At the r²SCAN+U level, Mn<sub>5</sub>SnO<sub>8</sub> (space group I-4m2) shows a largest spin moment within a sphere of 3.95 μB.
According to r2SCAN, Cu<sub>2</sub>Sc<sub>2</sub>O<sub>5</sub> (space group Pna2<sub>1</sub>) has a largest spin moment within a sphere of 0.64 μB, a mean spin splitting in the top 1 eV of filled states of 0.003 eV, a mean spin splitting in the bottom 1 eV of empty states of 0.00 eV and a best other order less best altermagnet of 0.7 meV per magnetic atom.
According to r2SCAN, MoFeB (space group Cmcm) has a largest spin moment within a sphere of 2.65 μB.
At the r²SCAN+U+rVV10 level, Ni<sub>2</sub>(SeO<sub>3</sub>)(SeO<sub>4</sub>) (space group Cm) shows a largest spin moment within a sphere of 1.69 μB, a mean spin splitting in the top 1 eV of filled states of 0.054 eV, a mean spin splitting in the bottom 1 eV of empty states of 0.057 eV and a best other order less best altermagnet of 0.0 meV per magnetic atom.
At the r2SCAN level, Ce3Ag4Ge4 (space group Immm) shows a largest spin moment within a sphere of 1.04 μB.
According to r²SCAN+U, LiBa<sub>3</sub>Pu<sub>2</sub>O<sub>9</sub> (space group P1) has a largest spin moment within a sphere of 2.73 μB.
According to r2SCAN, CeRh<sub>2</sub>Sn<sub>2</sub> (space group P4/nmm) has a largest spin moment within a sphere of 1.01 μB.
According to r²SCAN+U, BaMnF<sub>4</sub> (space group I4/mcm) has a largest spin moment within a sphere of 4.17 μB, a mean spin splitting in the top 1 eV of filled states of 0.060 eV, a mean spin splitting in the bottom 1 eV of empty states of 0.077 eV and a best other order less best altermagnet of -0.1 meV per magnetic atom. Experimentally, BaMnF4 (phase not stated) has an ordered moment of 4.8 μB (for Mn, 4.7 K).
According to r²SCAN+U, CuZn<sub>2</sub>SeO<sub>6</sub> (space group C2/c) has a largest spin moment within a sphere of 0.71 μB.
At the r2SCAN level, Ba4GeSb (space group Pnma) shows a largest spin moment within a sphere of 0.07 μB.
According to r²SCAN+U, SrCrF5 (space group P21/c) has a largest spin moment within a sphere of 2.36 μB and a best other order less best altermagnet of 0.0 meV per magnetic atom.
At the r²SCAN+U level, Ba<sub>2</sub>CaCr<sub>2</sub>O<sub>6</sub> (space group I4/mmm) shows a largest spin moment within a sphere of 2.34 μB.
At the r2SCAN level, TiVSb (space group Pmmn) shows a largest spin moment within a sphere of 1.52 μB.
At the r2SCAN level, Gd<sub>2</sub>NF<sub>3</sub> (space group Ibam) shows a largest spin moment within a sphere of 6.83 μB and a best other order less best altermagnet of -1.4 meV per magnetic atom.
According to r2SCAN, Zr<sub>2</sub>Co<sub>2</sub>In (space group P4/mbm) has a largest spin moment within a sphere of 1.40 μB, a mean spin splitting in the top 1 eV of filled states of 0.060 eV, a mean spin splitting in the bottom 1 eV of empty states of 0.071 eV, a largest spin polarisation of a current of 9 % and a best other order less best altermagnet of 16 meV per magnetic atom.